Computed values

We ran HSE on aluminum at the silicon position (Al_Si) in Si36.36N18.18O45.45 glass (at.%) (remark: this method missed its lab check in oxides; a learned potential made the glass; HSE06 spreads holes too much in silica) and found that its std. dev. over sites, vertical level vs. VBM, 0 → -1 is 0.26 eV.

We ran HSE on Nb on Sc's site in amorphous Sc2O3 (remark: this method missed its lab check; a learned potential made the glass) and found that its std. dev. over sites, vertical level vs. VBM, +2 → +1 is 0.14 eV, its std. dev. over sites, vertical level vs. VBM, +1 → +2 is 0.10 eV, its std. dev. over sites, vertical level vs. VBM, +1 → 0 is 0.07 eV and its std. dev. over sites, vertical level vs. VBM, 0 → +1 is 0.19 eV.

When sodium in an interstitial position (Na_i) in Al25Hf12.5O62.5 glass (at.%) is calculated with HSE (remark: this method missed its lab check; a learned potential made the glass; only 3 of 6 sites gave a value), the std. dev. over sites, vertical level vs. VBM, 0 → +1 is 0.20 eV.

We ran HSE on Ca(Zn) in O-In-Ga-Zn glass (14.3 at.% In, 14.3 at.% Ga and 14.3 at.% Zn, balance O) (remark: this method missed its lab check; a learned potential made the glass; only 3 of 6 sites gave a value) and found that its std. dev. over sites, vertical level vs. VBM, +1 → 0 is 0.48 eV.

We ran HSE on the aluminum self-interstitial (Al_i) in Al40O60 glass (at.%) (remark: this method missed its lab check; a learned potential made the glass; only 2 of 6 sites gave a value) and found that its std. dev. over sites, vertical level vs. VBM, +2 → +1 is 0.53 eV.

We ran HSE on fluorine in an interstitial position (F_i) in La40O60 glass (at.%) (remark: this method missed its lab check; a learned potential made the glass) and found that its std. dev. over sites, vertical level vs. VBM, 0 → -1 is 0.20 eV.

We ran HSE on Mo on Si's site in amorphous Si2N2O (remark: this method missed its lab check in oxides; a learned potential made the glass; only 3 of 6 sites gave a value; often inside a band) and found that its std. dev. over sites, vertical level vs. VBM, +1 → +2 is 0.16 eV.

When gallium at the titanium position (Ga_Ti) in Sr20Ti20O60 glass (at.%) is calculated with HSE (remark: this method missed its lab check; a learned potential made the glass; only 3 of 6 sites gave a value), the std. dev. over sites, vertical level vs. VBM, -3 → -2 is 0.50 eV.

We ran HSE on interstitial Ag in amorphous Ga2O3 (remark: this method missed its lab check; a learned potential made the glass; often inside a band) and found that its std. dev. over sites, vertical level vs. VBM, +1 → +2 is 0.06 eV.

We ran HSE on zirconium at the silicon position (Zr_Si) in Si33.33O66.67 glass (at.%) (remark: this method missed its lab check; a learned potential made the glass; HSE06 spreads holes too much in silica) and found that its std. dev. over sites, vertical level vs. VBM, +1 → 0 is 0.43 eV and its std. dev. over sites, vertical level vs. VBM, -1 → 0 is 0.57 eV.

When electrons trapped by the film itself in amorphous HfSiO4 is calculated with HSE (remark: this method missed its lab check; a learned potential made the glass; often inside a band), the std. dev. over sites, vertical level vs. VBM, -1 → -2 is 0.16 eV.

We ran HSE on electrons trapped by the film itself in Hf18.18Si18.18N18.18O45.45 glass (at.%) (remark: this method missed its lab check in oxides; a learned potential made the glass; only 2 of 6 sites gave a value) and found that its std. dev. over sites, vertical level vs. VBM, -1 → -2 is 0.42 eV.

When silver in an interstitial position (Ag_i) in La18.18Hf18.18O63.64 glass (at.%) is calculated with HSE (remark: this method missed its lab check; a learned potential made the glass; often inside a band), the std. dev. over sites, vertical level vs. VBM, +2 → +3 is 0.08 eV and the std. dev. over sites, vertical level vs. VBM, +1 → +2 is 0.17 eV.

We ran HSE on Pd on Zr's site in amorphous ZrO2 (remark: this method missed its lab check; a learned potential made the glass) and found that its std. dev. over sites, vertical level vs. VBM, -4 → -3 is 0.58 eV.

When electrons trapped by the film itself in amorphous LaAlO3 is calculated with HSE (remark: this method missed its lab check; a learned potential made the glass; only 2 of 6 sites gave a value), the std. dev. over sites, vertical level vs. VBM, -1 → -2 is 0.10 eV.

When titanium at the magnesium position (Ti_Mg) in Ca10Mg10Si20O60 glass (at.%) is calculated with HSE (remark: this method missed its lab check; a learned potential made the glass; HSE06 spreads holes too much in silica; only 3 of 6 sites gave a value), the std. dev. over sites, vertical level vs. VBM, +1 → 0 is 0.16 eV.

We ran HSE on interstitial Ag in amorphous TeO2 (remark: this method missed its lab check; a learned potential made the glass) and found that its std. dev. over sites, vertical level vs. VBM, +2 → +1 is 0.18 eV, its std. dev. over sites, vertical level vs. VBM, 0 → +1 is 0.72 eV, its std. dev. over sites, vertical level vs. VBM, 0 → -1 is 0.65 eV and its std. dev. over sites, vertical level vs. VBM, -1 → 0 is 0.07 eV.

We ran HSE on lanthanum at the tantalum position (La_Ta) in Ta28.57O71.43 glass (at.%) (remark: this method missed its lab check; a learned potential made the glass; only 2 of 6 sites gave a value) and found that its std. dev. over sites, vertical level vs. VBM, -2 → -1 is 0.24 eV.